DFT results

Sc₂IrPd (P4/mmm) by r2SCAN => cell volume (4 atoms) 68.79 Å³
In₄Al₃GaS₁₂ (R3) by r2SCAN+D3(BJ) => volume of the conventional unit cell (hexagonal axes) 1164 Å³, number of formula units Z 3
IrS₂ (P4₂/mnm) by PBEsol => volume of the unit cell (6 atoms) 103.8 Å³
NaLi₄Zn₃F₁₂ (Im3̄) by r2SCAN => unit cell volume (40 atoms) 400.8 Å³
Hg₂MgTe₃ (I4/mmm) by r2SCAN => unit-cell volume (12 atoms) 335.2 Å³
BaCuSF (P4/nmm) by r2SCAN+rVV10 => unit cell volume (8 atoms) 149.3 Å³
NaBeAs (P4/nmm) by HSE06 => unit-cell volume 103.0 Å³, number of formula units Z 2, volume per atom 17.17 Å³
Ta₂Cu₃ (I4/mmm) by MACE-MPA-0 (machine-learned potential) => unit cell volume (10 atoms) 144.6 Å³, volume per atom 14.46 Å³